{"compound": "Sb2SiTe4", "space_group": "R-3m", "method": "HSE06 + spin-orbit coupling", "300 K thermoelectric power (TEP) without doping [μV/K]": 59}
{"compound": "Y3SbO3", "space_group": "C2/m", "method": "HSE06 + spin-orbit coupling", "600 K thermoelectric power (TEP) without doping [μV/K]": 737, "900 K thermoelectric power (TEP) without doping [μV/K]": 522}
{"compound": "InAlSb2", "space_group": "I-42d", "method": "r²SCAN + spin-orbit coupling", "remark": "The undoped crystal's own electrons and holes change the coefficient by 10 μV/K or more up to 10¹⁸ per cm³ at 900 K, and the second set's often at heavier doping and lower temperature too. Those values hang on the gap, and on giving electrons and holes the same relaxation time. r2SCAN usually makes a gap too narrow. HSE06 gives these bands a gap of 1.15 eV", "600 K thermoelectric power (TEP) without doping [μV/K]": -415, "900 K thermoelectric power (TEP) without doping [μV/K]": -282}
{"compound": "LiP5", "space_group": "Pna2_1", "method": "r²SCAN + spin-orbit coupling", "900 K thermoelectric power (TEP) without doping [μV/K]": -236}
{"compound": "LaCuW2O8", "space_group": "P-1", "method": "r²SCAN + spin-orbit coupling", "remark": "The undoped crystal's own electrons and holes change the coefficient by 10 μV/K or more up to 10¹⁸ per cm³ at 900 K, and the second set's often at heavier doping and lower temperature too. Those values hang on the gap, and on giving electrons and holes the same relaxation time. r2SCAN usually makes a gap too narrow. HSE06 gives these bands a gap of 2.63 eV", "900 K thermoelectric power (TEP) without doping [μV/K]": -568}
{"compound": "Ag2In2SeS3", "space_group": "C2", "method": "r²SCAN + spin-orbit coupling", "remark": "The undoped crystal's own electrons and holes change the coefficient by 10 μV/K or more up to 10¹⁹ per cm³ at 900 K, and the second set's often at heavier doping and lower temperature too. Those values hang on the gap, and on giving electrons and holes the same relaxation time. r2SCAN usually makes a gap too narrow. HSE06 gives these bands a gap of 1.36 eV", "600 K thermoelectric power (TEP) without doping [μV/K]": -462, "900 K thermoelectric power (TEP) without doping [μV/K]": -318}
{"compound": "AgRhS2", "space_group": "P2_1/m", "method": "r²SCAN + spin-orbit coupling", "remark": "The undoped crystal's own electrons and holes change the coefficient by 10 μV/K or more up to 10¹⁸ per cm³ at 600 K and up to 10¹⁹ at 900 K, and the second set's often at heavier doping and lower temperature too. Those values, of which some even have their sign reversed, hang on the gap, and on giving electrons and holes the same relaxation time. r2SCAN usually makes a gap too narrow. HSE06 gives these bands a gap of 1.62 eV", "intrinsic Seebeck coefficient along the direction of highest electrical conductivity at 600 K [μV/K]": -516, "intrinsic Seebeck coefficient along the direction of highest electrical conductivity at 900 K [μV/K]": -385, "Seebeck coefficient S of the undoped material at 600 K along the axis of second-highest conductivity [μV/K]": -542, "Seebeck coefficient S of the undoped material at 900 K along the axis of second-highest conductivity [μV/K]": -384, "600 K undoped thermopower along the axis of third-highest σ [μV/K]": -560, "900 K undoped thermopower along the axis of third-highest σ [μV/K]": -394}
{"compound": "La3BiTe3", "space_group": "R-3", "method": "HSE06 + spin-orbit coupling", "undoped thermopower at 300 K with ∇T along a [μV/K]": 129, "undoped thermopower at 600 K with ∇T along a [μV/K]": 77, "undoped thermopower at 900 K with ∇T along a [μV/K]": 35, "c-axis Seebeck coefficient αc (undoped, T = 300 K) [μV/K]": -900, "c-axis Seebeck coefficient αc (undoped, T = 600 K) [μV/K]": -530, "c-axis Seebeck coefficient αc (undoped, T = 900 K) [μV/K]": -396}
{"compound": "MoTe2", "space_group": "P-6m2", "method": "HSE06 + spin-orbit coupling", "600 K thermoelectric power (TEP) without doping [μV/K]": -264, "900 K thermoelectric power (TEP) without doping [μV/K]": -176}
{"compound": "TlBSe3", "space_group": "Cc", "method": "HSE06 + spin-orbit coupling", "intrinsic Seebeck coefficient along the direction of highest electrical conductivity at 900 K [μV/K]": -736, "Seebeck coefficient S of the undoped material at 900 K along the axis of second-highest conductivity [μV/K]": -491, "900 K undoped thermopower along the axis of third-highest σ [μV/K]": 75}
{"compound": "Sr4BiSbO", "space_group": "I4mm", "method": "HSE06 + spin-orbit coupling", "undoped thermopower at 600 K with ∇T along a [μV/K]": -112, "undoped thermopower at 900 K with ∇T along a [μV/K]": -102, "c-axis Seebeck coefficient αc (undoped, T = 600 K) [μV/K]": -447, "c-axis Seebeck coefficient αc (undoped, T = 900 K) [μV/K]": -255}
{"compound": "PrPdP", "space_group": "P6_3/mmc", "method": "r²SCAN + spin-orbit coupling", "remark": "The undoped crystal's own electrons and holes change the coefficient by 10 μV/K or more up to 10²¹ per cm³ at 300 K, up to 10²¹ at 600 K and up to 10²¹ at 900 K, and the second set's often at heavier doping and lower temperature too. Those values, of which some even have their sign reversed, hang on the overlap, and on giving electrons and holes the same relaxation time. r2SCAN can close a real gap. In the DFT code and without spin-orbit coupling, HSE06 gives these bands no gap", "300 K thermoelectric power (TEP) without doping [μV/K]": -4, "600 K thermoelectric power (TEP) without doping [μV/K]": -10, "900 K thermoelectric power (TEP) without doping [μV/K]": -14}
{"compound": "BaAg2TiS4", "space_group": "I222", "method": "HSE06 + spin-orbit coupling", "undoped thermopower at 900 K with ∇T along a [μV/K]": 534, "intrinsic b-axis thermopower at 900 K [μV/K]": 576, "c-axis Seebeck coefficient αc (undoped, T = 900 K) [μV/K]": 422}
{"compound": "IrAsS", "space_group": "Pca2_1", "method": "r²SCAN + spin-orbit coupling", "undoped thermopower at 900 K with ∇T along a [μV/K]": -282, "intrinsic b-axis thermopower at 900 K [μV/K]": -324, "c-axis Seebeck coefficient αc (undoped, T = 900 K) [μV/K]": -268}
{"compound": "InAlSe2", "space_group": "C2/c", "method": "r²SCAN + spin-orbit coupling", "remark": "The undoped crystal's own electrons and holes change the coefficient by 10 μV/K or more up to 10¹⁸ per cm³ at 600 K and up to 10¹⁹ at 900 K, and the second set's often at heavier doping and lower temperature too. Those values, of which some even have their sign reversed, hang on the gap, and on giving electrons and holes the same relaxation time. r2SCAN usually makes a gap too narrow. HSE06 gives these bands a gap of 0.56 eV", "300 K undoped thermopower along the axis of third-highest σ [μV/K]": 158, "600 K undoped thermopower along the axis of third-highest σ [μV/K]": 121, "900 K undoped thermopower along the axis of third-highest σ [μV/K]": 105}
{"compound": "barium monogermanide", "space_group": "Cmcm", "method": "HSE06 + spin-orbit coupling", "c-axis Seebeck coefficient αc (undoped, T = 300 K) [μV/K]": -4, "c-axis Seebeck coefficient αc (undoped, T = 600 K) [μV/K]": -4, "c-axis Seebeck coefficient αc (undoped, T = 900 K) [μV/K]": -7}
{"compound": "LiAlGe", "space_group": "F-43m", "method": "r²SCAN + spin-orbit coupling", "remark": "The undoped crystal's own electrons and holes change the coefficient by 10 μV/K or more up to 10¹⁸ per cm³ at 300 K, up to 10¹⁹ at 600 K and up to 10²⁰ at 900 K, and the second set's often at heavier doping and lower temperature too. Those values hang on the gap, and on giving electrons and holes the same relaxation time. r2SCAN usually makes a gap too narrow. HSE06 gives these bands a gap of 0.35 eV", "300 K thermoelectric power (TEP) without doping [μV/K]": -7, "600 K thermoelectric power (TEP) without doping [μV/K]": 9, "900 K thermoelectric power (TEP) without doping [μV/K]": 17}
{"compound": "SrCuSbTe3", "space_group": "P21/m", "method": "r²SCAN + spin-orbit coupling", "remark": "The undoped crystal's own electrons and holes change the coefficient by 10 μV/K or more up to 10¹⁹ per cm³ at 600 K and up to 10²⁰ at 900 K, and the second set's often at heavier doping and lower temperature too. Those values, of which some even have their sign reversed, hang on the gap, and on giving electrons and holes the same relaxation time. r2SCAN usually makes a gap too narrow. HSE06 gives these bands a gap of 0.89 eV", "300 K thermoelectric power (TEP) without doping [μV/K]": -358, "600 K thermoelectric power (TEP) without doping [μV/K]": -157, "900 K thermoelectric power (TEP) without doping [μV/K]": -93}
{"compound": "TlSmSe2", "space_group": "R-3m", "method": "HSE06", "c-axis Seebeck coefficient αc (undoped, T = 900 K) [μV/K]": 944}
{"compound": "AlGeTe3", "space_group": "P-31m", "method": "r²SCAN + spin-orbit coupling", "remark": "The undoped crystal's own electrons and holes change the coefficient by 10 μV/K or more up to 10¹⁸ per cm³ at 900 K, and the second set's often at heavier doping and lower temperature too. Those values hang on the gap, and on giving electrons and holes the same relaxation time. r2SCAN usually makes a gap too narrow. HSE06 gives these bands a gap of 1.39 eV", "600 K thermoelectric power (TEP) without doping [μV/K]": -75, "900 K thermoelectric power (TEP) without doping [μV/K]": -161}
{"compound": "Mo2SeS3", "space_group": "P3m1", "method": "HSE06 + spin-orbit coupling", "undoped thermopower at 600 K with ∇T along a [μV/K]": -303, "undoped thermopower at 900 K with ∇T along a [μV/K]": -188}
{"compound": "CdAl4P4Se", "space_group": "R3m", "method": "r²SCAN + spin-orbit coupling", "900 K thermoelectric power (TEP) without doping [μV/K]": -613}
{"compound": "Ge2AsS2", "space_group": "C2/m", "method": "r²SCAN + spin-orbit coupling", "remark": "The undoped crystal's own electrons and holes change the coefficient by 10 μV/K or more up to 10²¹ per cm³ at 300 K, up to 10²¹ at 600 K and up to 10²¹ at 900 K, and the second set's often at heavier doping and lower temperature too. Those values hang on the overlap, and on giving electrons and holes the same relaxation time. r2SCAN can close a real gap. HSE06 gives these bands no gap", "600 K undoped thermopower along the axis of third-highest σ [μV/K]": 9, "900 K undoped thermopower along the axis of third-highest σ [μV/K]": 16}
{"compound": "InAsS3", "space_group": "Cmc2_1", "method": "r²SCAN + spin-orbit coupling", "remark": "The undoped crystal's own electrons and holes change the coefficient by 10 μV/K or more up to 10¹⁸ per cm³ at 900 K, and the second set's often at heavier doping and lower temperature too. Those values hang on the gap, and on giving electrons and holes the same relaxation time. r2SCAN usually makes a gap too narrow. HSE06 gives these bands a gap of 1.48 eV", "600 K thermoelectric power (TEP) without doping [μV/K]": -288, "900 K thermoelectric power (TEP) without doping [μV/K]": -206}